Task: estimate the r²SCAN result for the barium scandium molybdenum oxide Ba<sub>3</sub>Sc<sub>2</sub>MoO<sub>9</sub> (space group P-3m1) (at 300 K).
Answer: κ<sub>ph</sub> 4.9 W/m·K, isotopically pure lattice thermal conductivity 4.9 W/m·K, κ<sub>ph</sub> with boundary scattering for 100 nm grains 3.6 W/m·K, thermal diffusivity α (lattice only) 2.0 mm²/s, C<sub>V</sub> per unit volume 2.42 MJ/(m³ K) and anharmonic phonon linewidth as a percentage of phonon frequency (weighted by heat capacity) 2.3